Computed values

## 4H-SiC, aluminum–carbon defect pair (Al(Si)–Cᵢ)
HSE06 results
net spin moment (charge +3): 0 μB
net spin moment (charge +1): 0 μB
net spin moment (charge 0): 1 μB
net spin moment (charge -1): 0 μB
net spin moment (charge -2): 1 μB